Simulation summary

When Na2OsTaO6 (sodium osmium tantalum oxide) (space group P21/c, no. 14) is calculated with r2SCAN meta-GGA, the volume magnetization μ0M is 0.00 T.
We ran r2SCAN meta-GGA on intermetallic GdMgAg (space group P-62m, no. 189) and found that its volume magnetization μ0M is 1.30 T and its magnitude of the spin polarization at the Fermi level is 7 %.
When LaMnOSb (space group P4/nmm, no. 129) is calculated with r2SCAN+rVV10, the volume magnetization μ0M is 0.00 T.
We ran r2SCAN+U on FeOsO4 (space group P2/c) and found that its volume magnetization μ0M is 0.37 T and its magnetic energy difference ΔE = E_other − EFM (lowest-energy other order) is 10.7 meV per magnetic atom.